| Compound | Space group | Method | 4p-projected electron count per Ge site in the occupied bands | E_F-referenced center of mass of the occupied Ge 4p partial DOS [eV] | 2p-projected electron count per N site in the occupied bands | E_F-referenced center of mass of the occupied N 2p partial DOS [eV] |
|---|---|---|---|---|---|---|
| Mn4AuGeN2 | P-6m2 | r2SCAN | 2.9 | -4.09 | 4.4 | -5.34 |